First-principles data

At the the study of adsorption in HSE06+D4 (starting from r2SCAN's structures) level, the (10-10) surface of gamma-MoC (P-6m2) shows an adsorption energy ΔE_H calculated with HSE06+D4 of -1.65 eV, an adsorption energy ΔE_Cl calculated with HSE06+D4 of -2.70 eV and a ΔE_H* − ΔE_Cl* at the HSE06-D4 level of 1.04 eV.

At the the study of adsorption in HSE06+D4 (starting from r2SCAN+rVV10's structures) level, a (103)-oriented surface of TlHo3Te2 (Immm) shows an adsorption energy ΔE_H calculated with HSE06+D4 of -0.35 eV.

According to the study of adsorption in HSE06+D4 (starting from r2SCAN's structures), the (0001) surface of Pd4Sn (R-3m) has an adsorption energy ΔE_H calculated with HSE06+D4 of -0.74 eV, an adsorption energy ΔE_S calculated with HSE06+D4 of -0.75 eV and a ΔE_H* − ΔE_S* at the HSE06-D4 level of 0.01 eV.